First-principles data

Compound & Symmetry & Method & Constant-volume heat capacity at 50 K [J/(mol K)] & Constant-volume heat capacity at 100 K [J/(mol K)] & Constant-volume heat capacity at 200 K [J/(mol K)] & Constant-volume heat capacity at 298 K [J/(mol K)] & Constant-volume heat capacity at 600 K [J/(mol K)] & Constant-volume heat capacity at 1000 K [J/(mol K)] \\
\hline
BaAu2P4 & Fddd & r2SCAN meta-GGA & 65.1 & 100.1 & 140.0 & 156.1 & 169.4 & 172.9 \\
SrTiIrO₆ & P312 & r2SCAN meta-GGA & 33.3 & 75.6 & 136.8 & 171.0 & 207.9 & 217.8 \\
NiAs-type TiSb & P63/mmc & r2SCAN meta-GGA & 14.4 & 31.8 & 43.8 & 47.0 & 49.2 & 49.6 \\
Ca₃FeRhO₆ & R3̄c & r²SCAN+U & 24 & 91 & 180 & 220 & 258 & 268 \\
cuspidine-type Gd₄Ga₂O₉ & - & r2SCAN meta-GGA & 58 & 142 & 248 & 300 & 351 & 366 \\
Ba3Al10TiO20 & C2/m & r2SCAN meta-GGA & 78 & 211 & 439 & 585 & 758 & 813 \\
BaAu₂SiTe₄ & I222 & r²SCAN+rVV10 & 112.0 & 155.2 & 183.2 & 191.2 & 197.6 & 198.4 \\
Sc2Ti2O7 & C2/m & r2SCAN meta-GGA & 23 & 75 & 158 & 204 & 251 & 265 \\
Na₄OBr₂ & I4/mmm & r2SCAN meta-GGA & 66.5 & 114.1 & 150.5 & 162.4 & 171.5 & 173.6 \\
LiH₂PO₃ & Pna2₁ & r2SCAN meta-GGA & 16.8 & 37.8 & 67.9 & 90.3 & 130.2 & 151.2 \\
Ba₃GdRe₂O₉ & P6₃/mmc & r2SCAN meta-GGA & 88 & 176 & 272 & 315 & 357 & 368 \\
ScZrV₂O₆ & P1 & r²SCAN+U & 15 & 61 & 147 & 191 & 232 & 243 \\